First-principles data

DFT (r2SCAN) predicts that MoCo3Pt4 [I4/mmm] has a volume of the unit cell of 222.2 Å³ and a number of atoms in the cell of 16.

PBEsol+U gives Cu$_2$MnSiSSe$_3$ [Cm, No. 8] a unit cell volume (16 atoms) of 330.1 Å³.

SCAN+rVV10 gives ZrSnS$_3$Se [P3m1, No. 156] a conventional cell volume (6 atoms) of 142.4 Å³.

hybrid DFT (HSE06) gives Ca$_2$La$_2$Pd$_2$CuAg [Cm, No. 8] a conventional cell volume of 414.8 Å³ and a number of formula units Z of 2.